Simulation summary

We ran MACE-MPA-0 (machine-learned potential) on YLuHgO2 in I4mm (remark: doubtful: it relaxed to a cell whose proportions differ from the given one's by over 8%) and found that its elastic stiffness c44 is 14.34 GPa, its Poisson's ratio (Voigt–Reuss–Hill average) is 0.301, its aggregate compressional wave velocity VP is 3.441 km s⁻¹, its vt (polycrystal) is 1.837 km s⁻¹ and its θD from the mean sound velocity is 227.7 K.
We ran DFT-HSE06 on C1 Si1 Sn8 in I-4 and found that its elastic stiffness c44 is 45.87 GPa, its Poisson's ratio (Voigt–Reuss–Hill average) is 0.238, its aggregate compressional wave velocity VP is 4.268 km s⁻¹, its vt (polycrystal) is 2.501 km s⁻¹ and its θD from the mean sound velocity is 270.0 K.
We ran MACE-MPA-0 (machine-learned potential) on C2 P1 Sn1 Ta4 in P-6m2 and found that its elastic stiffness c44 is 116.8 GPa, its Poisson's ratio (Voigt–Reuss–Hill average) is 0.282, its aggregate compressional wave velocity VP is 5.372 km s⁻¹, its vt (polycrystal) is 2.960 km s⁻¹ and its θD from the mean sound velocity is 402.4 K.
We ran EAM (force field) on Au6 Ta7 in R-3m and found that its elastic stiffness c44 is 19.84 GPa, its Poisson's ratio (Voigt–Reuss–Hill average) is 0.411, its aggregate compressional wave velocity VP is 3.679 km s⁻¹, its vt (polycrystal) is 1.427 km s⁻¹ and its θD from the mean sound velocity is 181.7 K.
We ran PET-MAD-S 1.6 (machine-learned potential) on In2 N1 Zr2 in R-3m and found that its elastic stiffness c44 is 37.24 GPa, its Poisson's ratio (Voigt–Reuss–Hill average) is 0.275, its aggregate compressional wave velocity VP is 4.617 km s⁻¹, its vt (polycrystal) is 2.572 km s⁻¹ and its θD from the mean sound velocity is 318.3 K.
We ran PET-MAD-S 1.6 (machine-learned potential) on I4 Mg1 Rb2 in I4/mmm and found that its elastic stiffness c44 is 4.98 GPa, its Poisson's ratio (Voigt–Reuss–Hill average) is 0.279, its aggregate compressional wave velocity VP is 2.420 km s⁻¹, its vt (polycrystal) is 1.340 km s⁻¹ and its θD from the mean sound velocity is 125.9 K.
We ran MACE-MPA-0 (machine-learned potential) on Sr1 Y1 Zn1 in P4/nmm and found that its elastic stiffness c44 is 15.76 GPa, its Poisson's ratio (Voigt–Reuss–Hill average) is 0.294, its aggregate compressional wave velocity VP is 3.294 km s⁻¹, its vt (polycrystal) is 1.779 km s⁻¹ and its θD from the mean sound velocity is 185.1 K.
When Bi4 Se3 in R-3m is calculated with DFT-PBEsol, the elastic stiffness c44 is 30.01 GPa, the Poisson's ratio (Voigt–Reuss–Hill average) is 0.289, the aggregate compressional wave velocity VP is 2.860 km s⁻¹, the vt (polycrystal) is 1.559 km s⁻¹ and the θD from the mean sound velocity is 167.3 K.